First-principles data

LaCdSi2 (P-3m1) was studied in HSE, where its unit-cell volume equals 185.2 Å³ and its number of atoms in the cell equals 8.

Re$_3$C (P$\bar{6}$m2, No. 187) was studied in r²SCAN, where its unit-cell volume (4 atoms) equals 49.36 Å³.

YTiMoIr2 (I-4m2) was studied in GGA-PBEsol, where its unit-cell volume (Z = 2) equals 188.4 Å³.

Within r2SCAN+rVV10, Mn$_5$AgAs$_2$ (Amm2, No. 38) is found to have a unit-cell volume of 503.0 Å³ and a number of formula units Z of 4.

La2ScSi2 (P4/mbm) was studied in r2SCAN+rVV10, where its unit-cell volume equals 253.5 Å³, its number of atoms in the cell equals 10 and its volume per atom equals 25.35 Å³.

RhSn$_2$ (Fm$\bar{3}$m, No. 225) was studied in r²SCAN, where its unit-cell volume (Z = 4) equals 255.6 Å³.

Within SevenNet-0 (machine-learned potential), GeSiO4 (C2221) is found to have a unit-cell volume of 368.6 Å³ and a number of formula units Z of 4.

Within r²SCAN, HfCoNi$_2$Be$_2$ (Cmmm, No. 65) is found to have a unit-cell volume of 133.8 Å³, a number of atoms in the cell of 12 and a volume per atom of 11.15 Å³.

Al$_3$InS$_2$Se$_4$ (P1, No. 1) was studied in r²SCAN, where its unit-cell volume equals 254.7 Å³, its number of formula units Z equals 1 and its volume per atom equals 25.47 Å³.

Within r2SCAN+D4+SOC, Rb$_2$SrCdBi$_2$ (P$\bar{4}$m2, No. 115) is found to have a unit-cell volume of 243.5 Å³ and a number of atoms in the cell of 6.

AcNpHfO$_6$ (P$\bar{3}$1c, No. 163) was studied in r2SCAN+U, where its unit-cell volume (18 atoms) equals 290.0 Å³ and its volume per atom equals 16.11 Å³.

Ge3BrI5 (P3m1) was studied in DFT-LDA, where its unit-cell volume (Z = 1) equals 291.3 Å³.